Calculations on C on N's site in Y5ScN6 (C2/m) (site 8j at 0.24 0.34 0.75) with r2SCAN with HSE06 band edges yield a ZPL for capture of a valence-band hole (initial charge state -1) of 0.77 eV, a reorganisation energy λ for hole capture by a centre of charge -1 of 0.39 eV, a mean phonon energy of the q → q + 1 hole-capture transition with q = -1 of 50 meV, a Huang–Rhys factor S (lower bound, hole capture, q = -1) of 7.8, a classical barrier for nonradiative hole capture in charge state -1 of 0.10 eV and a PL peak position for radiative hole capture by the -1 charge state of 0.39 eV. With r2SCAN, we obtain for AgAlSi3O8 (No. 2) (temperature: 300 K) a lattice thermal conductivity along [010] of 1.6 W m-1 K-1 and a c-axis phonon thermal conductivity kph of 1.4 W m-1 K-1. Calculations on MoMn2 (No. 227) with r2SCAN yield a bare conduction-electron plasma energy Ep of 2.24 eV, a lowest plasmon frequency of 9.65 eV, a total solar absorptance of an opaque surface of 39 %, a visible light transmittance of a 10 nm film of 14 % and a mean imaginary dielectric constant ε₂ due to interband transitions at wavelengths of 800 to 2500 nm of 49. With r2SCAN+rVV10, we obtain for C12H14I2N2Zn (No. 15) a ΔE_hull of 130 meV atom⁻¹, a cohesive energy per atom of 4.64 eV per atom, a density ρ of 2.32 g/cm^3 and a SOC-corrected formation energy of -0.146 eV per atom. With r2SCAN with spin–orbit coupling, we obtain for n-type carriers in gold monosulfide (No. 12) (remark: The undoped crystal's own electrons and holes change the coefficient by 10 μV/K or more up to 10¹⁸ per cm³ at 600 K and up to 10¹⁹ at 900 K, and the second set's often at heavier doping and lower temperature too. Those values hang on the gap, and on giving electrons and holes the same relaxation time. r2SCAN usually makes a gap too narrow. HSE06 gives these bands a gap of 1.00 eV) a S (300 K, doping 1e+18 cm⁻³) of -498 μV/K, a S (300 K, doping 1e+19 cm⁻³) of -302 μV/K, a S (300 K, doping 1e+20 cm⁻³) of -121 μV/K and a S (300 K, doping 1e+21 cm⁻³) of -28 μV/K. Calculations on Lu6UO12 (R-3) with r2SCAN yield a density ρ of 9.69 g/cm^3, an energy relative to competing phases of -15 meV atom⁻¹ and a cohesive energy per atom of 7.25 eV per atom. Calculations on n-type carriers in RhTeCl (No. 12) with HSE06 with spin–orbit coupling yield a S (300 K, doping 1e+18 cm⁻³) of -580 μV/K, a S (300 K, doping 1e+19 cm⁻³) of -383 μV/K, a S (300 K, doping 1e+20 cm⁻³) of -201 μV/K and a S (300 K, doping 1e+21 cm⁻³) of -79 μV/K. With r2SCAN, we obtain for TiRuTe (No. 216) (remark: without LO-TO splitting) a highest-frequency Γ mode without LO–TO splitting of 232 cm^-1. Calculations on C2H5N4Cl (No. 4) with r2SCAN+rVV10 shifted to the HSE06 gap yield a long-wavelength index of refraction of 1.67, an electronic part of the relative permittivity (εel) of 2.80, a 589 nm refractive index of 1.70, a long-wavelength birefringence of 0.196, a refractive-index anisotropy at 589 nm of 0.211 and an Abbe number Vd of 36. With r2SCAN+rVV10, we obtain for Y3GeTaCl5 (No. 11) a mean atomic volume of 23.8 Å³/atom. Calculations on LiSrSb (No. 129) with LDA (remark: doubtful) yield an effective mass of electrons of 0.17 m₀. Calculations on (NH4)3Ga2(PO4)3 (No. 15) with r2SCAN yield a dE_g/dP of 76.2 meV/GPa, a calculated derivative of the band gap with respect to ln V of -4.96 eV, a calculated rate of change of the minimum vertical gap with the natural logarithm of volume of -4.96 eV and a bulk modulus of elasticity of 65.1 GPa. Calculations on Zn6S5Se (R3m) with r2SCAN yield a cell parameter a of 3.841 Å, a unit-cell parameter c of 56.57 Å, a density ρ of 4.352 g/cm^3 and a mean nearest-neighbour distance of 2.341 Å. With HISS, we obtain for FeMnCo2Pt8 (No. 162) (using the FeMnCo2Ni8 cell parameters) a density of electronic states g(E) within roughly 0.4 eV on either side of the Fermi level of 0.345 states/eV per atom, a spin polarization around the Fermi energy of -17.00 % and a largest on-site spin moment of 3.788 μB. With r2SCAN+U, we obtain for Mn17Fe13O40 (No. 2) a calculated band gap of 0.79 eV. With r2SCAN, we obtain for HfGa2Al6 (No. 12) an electronic density of states at the Fermi level N(EF) of 0.35 per eV per atom. Calculations on the junction between Hg0.5Cd0.5S and Cd0.125Mg0.875S0.9375Se0.0625, coherently strained to (110)-oriented Hg0.5Cd0.5S with HSE06 with spin–orbit coupling yield a CBO (Cd0.125Mg0.875S0.9375Se0.0625 − Hg0.5Cd0.5S) of 1.55 eV, a VBO (Hg0.5Cd0.5S − Cd0.125Mg0.875S0.9375Se0.0625) of 0.797 eV, a calculated Eg(Hg0.5Cd0.5S) of 1.16 eV and a calculated Eg(Cd0.125Mg0.875S0.9375Se0.0625) of 3.51 eV. Calculations on InGa2P3 (No. 115) with HSE06 yield a calculated widest band gap in the vicinity of the Fermi level of 2.052 eV and a calculated energy of the lowest unoccupied state relative to the highest occupied state of 2.052 eV. Calculations on VP2Se6 (No. 146) with r2SCAN+rVV10 yield a density ρ of 4.42 g/cm^3. With PET-OMAD-S (machine-learned potential), we obtain for Ir4CuAlGa2 (No. 38) a formation energy per atom of -0.42 eV per atom. Calculations on the CaF2 (111)–Mo (110) interface with r2SCAN+rVV10 (remark: this method failed a lab check: a work of adhesion's change between two substrates) yield a W_sep of 0.57 J/m², an adhesion work (no more than twice the surface energy of the metal) of 0.57 J/m² and a contact angle θ of 146 degrees. Calculations on Y3Ir2Zn (No. 123) with MACE-MPA-0 (machine-learned potential) yield a lowest optical-branch frequency at the BZ center (negative for an imaginary mode) of 63.84 cm^-1. With r2SCAN with HSE06 band edges, we obtain for Se-site I in TlPt2Se3 (No. 164) (optimal growth conditions for forming the defect) (remark: further charges may be stable) a defect formation energy at mid-gap of 1.30 eV. With r2SCAN, we obtain for SrAg4Au (No. 216) a Fermi-level DOS projected onto Sr 4d orbitals (per eV per Sr atom) of 0.50, a Fermi-level DOS projected onto Ag 4d orbitals (per eV per Ag atom) of 0.052 and a Fermi-level DOS projected onto Au 5d orbitals (per eV per Au atom) of 0.031.